Compound & Symmetry & Theory & Result \\
\hline
In₂Ba₃Sb₄ & No. 15 & r2SCAN+rVV10 & cell volume V 1369 Å³; number of formula units Z 4 \\
Zn₃NaCsO₄ & No. 8 & DFT-PBEsol & unit cell volume 254.7 Å³; number of formula units Z 2 \\
ZrS₂ & No. 11 & AM05 & volume of the conventional unit cell (6 atoms) 118.5 Å³ \\
KI & No. 194 & r2SCAN+rVV10 & volume of the conventional unit cell 215.3 Å³; number of formula units Z 2 \\